DFT results

Formula	Symmetry	Functional	Lowest optical phonon frequency at Γ (imaginary shown as negative) [cm^-1]
Ti₃Cu₅	Cmmm	MACE-MPA-0 (machine-learned potential)	-69.34
Al₅GaN₅As	P1	PET-OMAD-S+D3(BJ) (machine-learned potential)	150.6